Computed values

- orthorhombic MnGdKTe3 (#63): r2SCAN+rVV10 net spin moment 0.00 μB per atom